Calculated properties

BaPt5In2 (space group Pnnm) by PET-MAD, harmonic, on a structure that the potential relaxed and DFT didn't -> edge ratio ν_high/ν_low of the lowest-lying vibrational band gap predicted by an ML potential (1 for a gapless spectrum) 1, E_ZP (ML potential) 18.9 meV per atom, MLIP vibrational entropy S_vib at 298 K 363.2 J/(mol K)